First-principles data

Task: estimate the r²SCAN result for La4Ga2Pb3Ge3 in C2.
Answer: volume 28 Å³ per atom

Task: estimate the r2SCAN+U result for triclinic Bi4CoFe3O8(AsO4)4 in P-1, #2.
Answer: volume 13 Å³ per atom

Q: What does r²SCAN give for orthorhombic Yb2BiO2(AsO4) in Cmc21, #36?
A: The volume is 15 Å³ per atom.

Task: estimate the r2SCAN+U result for Na2CaMnF6 in R3.
Answer: volume 14 Å³ per atom